crystal & space group & case & theory & E(compound) − E(competing-phase mixture) in BEEF-vdW [meV per atom] \\
\hline
Cu4ZrGdSi4 & P4/mmm, tetragonal & compare: mixture & BEEF-vdW against the same mixture relaxed again & 17 \\